1. Fe7Cu2 (space group #69): DFT (r2SCAN) (remark: the magnetic order is undecided) net magnetic moment 0.00 μB per formula unit
2. CaMgNiAl2Si (space group Cmcm): DFT (r2SCAN) net moment per formula unit 0.00 μB
3. Mn2Si4O11 (space group #2): r2SCAN+U+rVV10 net magnetic moment 0.00 μB/formula unit
4. Ni3Bi2PtO8 (space group P-1): DFT (r2SCAN) (remark: another spin order may be lower) total spin moment 2.00 μB/formula unit
5. Mg2GaCr3S8 (space group #166): r2SCAN+rVV10 total spin moment per formula unit 0.00 μB
6. Ag3Cd2Al3O8 (space group #81): DFT (r2SCAN) magnetic moment 0.00 μB/formula unit
7. Sc6Pd7Al16 (space group #225): DFT (r2SCAN) magnetic moment per formula unit 3.38 μB
8. Cu2Sb-type MnAlGe (space group #129): DFT (r2SCAN) magnetic moment 2.39 μB/formula unit
9. Ni3Al5S (space group #166): DFT (r2SCAN) net magnetic moment 0.00 μB/formula unit
10. Ba8AcZn3Ta6O27 (space group #162): DFT (r2SCAN) total spin moment 0.00 μB per formula unit
11. Ti3Fe5 (space group #229): DFT (r2SCAN) (remark: doubtful; another spin order may be lower) net magnetic moment 5.94 μB per formula unit
12. Fe5Rh3 (space group #229): DFT (r2SCAN) total magnetic moment per formula unit 18.45 Bohr magnetons
13. PdFe8Pt3 (space group #10): HISS (remark: doubtful: the cell isn't fully relaxed; another spin order may be lower) magnetic moment 27.2 μB/formula unit
14. Sc2SnSb (space group #63): DFT (r2SCAN) magnetic moment 0.00 μB per formula unit
15. MnIrCoAl (space group #216): DFT (PBEsol) (remark: other calculations of this phase find no net moment) total magnetic moment 4.01 μB per formula unit
16. MnSn4 (space group #139): r2SCAN+rVV10 net moment 3.49 μB/formula unit
17. Hf3V2S10 (space group #12): DFT (LDA) (remark: another spin order may be lower) net magnetic moment 1.99 μB per formula unit
18. NaY11C6 (space group #166): DFT (r2SCAN) (remark: the magnetic order is undecided) net magnetic moment 0.16 μB per formula unit
19. LuVO3 (space group #74): DFT (PBE) (remark: another spin order may be lower) net magnetic moment 2.0 μB per formula unit
20. HfAsTe (space group Immm): DFT (r2SCAN) net moment per formula unit 0.00 μB
21. GdPd2In (space group #225): DFT (r2SCAN) (remark: other calculations of this phase find no net moment) net moment per formula unit 7.26 μB
22. Fe3O2F4 (space group #136): r2SCAN+U net moment per formula unit 0.00 μB
23. Na2Ca2(SO4)3 (space group #199): DFT (PBEsol) magnetic moment 0.00 μB/formula unit
24. K2CoO2 (space group #19): DFT (r2SCAN) magnetic moment 0.00 μB/formula unit
25. Mn3Fe2Al3 (space group #193): DFT (r2SCAN) net magnetic moment 14.07 μB per formula unit
26. LaFe (space group #63): rSCAN (remark: another spin order may be lower) total magnetic moment per formula unit 1.60 μB
27. RbKCuF6 (space group P312): DFT (r2SCAN) magnetic moment 1.00 μB/formula unit
28. CrSBr (space group #59): HISS net moment 3.0 μB/formula unit
29. Ga2SeS (space group #164): r2SCAN+rVV10 total magnetic moment 0.00 μB per formula unit
30. Ba3Sn4F2 (space group I4/mmm): r2SCAN+rVV10 magnetic moment 0.00 μB/formula unit
31. Sr8RhPa3F44 (space group #1): DFT (r2SCAN) (remark: the magnetic order is undecided) net moment per formula unit 2.00 μB
32. AgNiFeSnO5 (space group #29): r2SCAN+U total spin moment per formula unit 0.00 μB